| formula | space group | case | functional | remark | result |
|---|---|---|---|---|---|
| HoCo3Ga2 | P6/mmm, hexagonal | - | r2SCAN | 4f moments left out | volume scaling exponent of the magnetic moment 1.47; bulk modulus of elasticity 134 GPa |
| FeCo5Ga4 | P4/mmm, tetragonal | - | r2SCAN | - | Fe 3d projected DOS at the Fermi level (states/eV per Fe atom) 0.080; Co 3d projected DOS at the Fermi level (states/eV per Co atom) 0.34; Ga 4s projected DOS at the Fermi level (states/eV per Ga atom) 0.014; Ga 4p projected DOS at the Fermi level (states/eV per Ga atom) 0.11 |
| BaHf2O5 | C2/m, monoclinic | - | r2SCAN | - | electron mass parallel to the b-axis 0.77 m_e; me* (20° from a*) 1.3 m_e; me* at 20° from c 2.3 m_e |
| half-Heusler GdPtSb | - | - | r2SCAN | - | bandgap pressure coefficient αP 67.2 meV/GPa; calculated V(dE_g/dV) -7.03 eV; calculated derivative of the smallest direct gap with respect to ln V -7.03 eV; volume scaling exponent of the magnetic moment 0.02; bulk modulus of elasticity 105 GPa |
| iron(III) metaphosphate | P-1, triclinic | - | r2SCAN+U shifted to the HSE06 gap | - | refractive index for 589 nm light polarised at an angle of 30° to the b-axis 1.67; RI at 589 nm (vibration direction 34° from a) 1.71; n(589 nm) at 48° from c 1.80 |
| Ag3Pb2Si3P6 | I-43m | - | r2SCAN+rVV10 | - | density 5.86 g/cm³; energy relative to competing phases -21 meV/atom; cohesive energy per atom 3.81 eV per atom |
| K3GdV2O8 | P2_1/m, monoclinic | - | r2SCAN | - | hole effective mass along the b axis 9.0 m_e; effective mass of holes at 14° to the c-axis 9.7 m_e; hole effective mass at 14° from the a* axis 12 m_e |
| Au3Zn2Al2 | C2/m, monoclinic | - | r2SCAN | metallic, and in good metals electrons carry most of the heat | B/G ratio 4.21; longitudinal sound velocity 3.74 km s⁻¹; transverse sound velocity 1.59 km s⁻¹; mean acoustic wave velocity 1.79 km s⁻¹; Debye temperature θD 208 K; minimum phonon thermal conductivity 0.58 W/(m K) |
| Rb2MoS3 | P-1 | - | r2SCAN+rVV10 shifted to the HSE06 gap | - | calculated optical absorption onset relative to Eg 0.09 eV; energy at which direct absorption first reaches 10 per micrometre 1.49 eV; direct contribution to the absorption coefficient at 589 nm 2.5 per μm; ideal solar cell efficiency for a 0.5 μm thick absorber with direct absorption only 28.0 % |
| Zr4GaGe7 | I-4m2, tetragonal | - | r2SCAN | - | number of 4s electrons per germanium atom in filled states 1.3; occupied Ge 4s band center relative to the Fermi level -8.90 eV; number of 4p electrons per germanium atom in filled states 2.7; occupied Ge 4p band center relative to the Fermi level -3.50 eV |
| Fe2AlSi | Fm-3m, cubic | - | r2SCAN | - | ε″ (interband, 0.5 eV) 6.7; ε″ (interband, 0.75 eV) 3.9; ε″ (interband, 1 eV) 3.4; ε″ (interband, 1.25 eV) 5.1; ε″ (interband, 1.5 eV) 8.8; ε″ (interband, 2 eV) 17 |
| DyRuAsO | P4/nmm | - | r2SCAN | - | optical absorption per unit volume of a small spherical particle in water between 400 and 700 nm 13 μm²/μm³; optical absorption per unit volume of a small spherical particle in water between 700 and 1350 nm 3.8 μm²/μm³ |
| full-Heusler ScAu2Al | - | - | r2SCAN | - | spectral position of the reflectivity minimum 440 nm; reflectivity at the dip 40 % |
| alpha-lead orthovanadate | - | - | r2SCAN | - | electron Fröhlich parameter αe 5.51; αh 4.12; hole polaron binding energy 162 meV; polaronic hole mass 3.8 m_e; average LO phonon energy 37 meV |
| zinc germanium nitride (010)/antimony triiodide (10-11) junction | - | - | r2SCAN+rVV10 | - | work per unit area to separate the interface into two free surfaces 0.431 J m-2; minimum atom–atom distance between film and substrate 2.16 Å; interface dipole potential 0.336 eV |
| AgAlTeS | Cc | electrons | HSE06 with spin–orbit coupling | - | peak τ-scaled power factor σS²/τ at 600 K under the constraint abs(S) ≥ 100 μV K⁻¹ 4.8 ×10¹⁰ W/(m K² s); peak τ-scaled power factor σS²/τ at 900 K under the constraint abs(S) ≥ 100 μV K⁻¹ 10 ×10¹⁰ W/(m K² s) |